Simulation summary

monoclinic Cu9O2(SeO3)4Cl6 (C2/m, #12)
functional: DFT-r2SCAN
average electron effective mass: 2.30 m0